{"formula": "antiperovskite GeOSr3", "sg": "Pnma", "case": "point defect O_Ge", "xc": "r²SCAN+rVV10 with HSE06 band edges", "remark": "further charges may be stable", "zero phonon line (electron capture at charge +1) [eV]": 0.41, "relaxation energy (electron capture at charge +1) [eV]": 0.25, "mean phonon energy (electron capture at charge +1) [meV]": 28, "lower bound on the Huang Rhys factor (electron capture at charge +1)": 8.8, "classical barrier to nonradiative capture (electron capture at charge +1) [eV]": 0.03}